Computed values

Task: estimate the HSE06 result for CaCO3 (P212121).
Answer: calculated least direct gap 7.85 eV

Task: estimate the r2SCAN+rVV10 with HSE06 band edges result for a missing H atom in triclinic C15H15NSe2 (P-1, #2) (2i site at (0.05, 0.47, 0.38), in equilibrium with the host's decomposition products).
Answer: formation energy with Fermi level at valence band top (charge +1) 1.02 eV, formation energy with Fermi level at valence band top (charge 0) 1.47 eV and formation energy with Fermi level at valence band top (charge -1) 4.39 eV

Task: estimate the r²SCAN result for orthorhombic Y2CuP (Amm2, #38).
Answer: plasma frequency 2.99 eV, rms Fermi velocity 3.82 ×10⁵ m/s, resistivity times mean free path 21.9 ×10⁻¹⁶ Ω m², lowest plasma frequency 1.99 eV, highest plasma frequency 3.53 eV and resistivity times mean free path along best axis 15.6 ×10⁻¹⁶ Ω m²

Task: estimate the r2SCAN+rVV10 result for a cubic ZnS(110)/Y2O3(110) stack.
Answer: work of separation 1.45 J/m², shortest distance across 1.94 Å and interface dipole 2.52 eV

Q: What does r²SCAN give for rhombohedral Au7InGa3Rh3O14 (R3, #146)?
A: The electronic permittivity by r2SCAN is 8.85.

Task: estimate the r2SCAN+rVV10 result for the AgMg(110)/baddeleyite-structured HfO2(−111) interface (remark: this method failed a lab check: a work of adhesion's change between two substrates).
Answer: work of separation 0.92 J/m², work of adhesion (at most twice the metal's surface energy) 0.92 J/m² and contact angle 99 degrees

Q: What does r²SCAN give for trigonal PtPd2Te3Se3 (P3m1, #156)?
A: The energy of formation is -0.36 eV/atom.

Q: What does r2SCAN + SOC give for electrons in AuN2Te (P-1) (remark: The undoped crystal's own electrons and holes change the coefficient by 10 μV/K or more up to 10¹⁸ per cm³ at 600 K and up to 10¹⁹ at 900 K, and the second set's often at heavier doping and lower temperature too. Those values hang on the gap, and on giving electrons and holes the same relaxation time. r2SCAN usually makes a gap too narrow. HSE06 gives these bands a gap of 1.13 eV)?
A: The highest power factor over relaxation time (300 K) is 23 ×10¹⁰ W/(m K² s), the highest power factor over relaxation time (600 K) is 48 ×10¹⁰ W/(m K² s) and the highest power factor over relaxation time (900 K) is 65 ×10¹⁰ W/(m K² s).

Q: What does r²SCAN give for tetragonal Sc2MoIr5B2 (P4/mbm, #127)?
A: The interband ε2 (0.5 eV) is 27, the interband ε2 (0.75 eV) is 29, the interband ε2 (1 eV) is 23, the interband ε2 (1.25 eV) is 20, the interband ε2 (1.5 eV) is 18 and the interband ε2 (2 eV) is 27.

Q: What does r²SCAN give for Ta3VMo8 (Immm)?
A: The calculated band gap with spin-orbit coupling is 0.00 eV.

Task: estimate the GGA-PBEsol result for tetragonal NaPbSeF (P4/nmm, #129) (remark: doubtful).
Answer: mean electron mass 0.36 m_e

Task: estimate the r²SCAN result for monoclinic LiPr2IrO6 (P21/c, #14).
Answer: mean Bader basin volume (Li) 2.9 Å³, mean Bader basin volume (Pr) 16.5 Å³, mean Bader basin volume (Ir) 10.9 Å³ and mean Bader basin volume (O) 12.5 Å³

Task: estimate the r²SCAN result for orthorhombic CaZr2TeO8 (Cmmm, #65) (T = 600 K).
Answer: frequency below which heat is carried (50%) 82 cm-1 and frequency below which heat is carried (90%) 276 cm-1

Q: What does r2SCAN+rVV10 give for monoclinic K3NpBr6 (P21/c, #14)?
A: The sizes of spin moments (with spin-orbit coupling, Np) is 3.63 μB and the net spin moment (with spin-orbit coupling) is 3.88 μB per formula unit.

Q: What does HSE06 give for orthorhombic Ca2Mn2O5 (Ima2, #46)?
A: The sizes of the largest moments within atomic spheres (Mn) is 3.66 μB.

Task: estimate the r2SCAN+rVV10 result for triclinic MnSb2Se5 (P1, #1).
Answer: energy of formation -0.41 eV/atom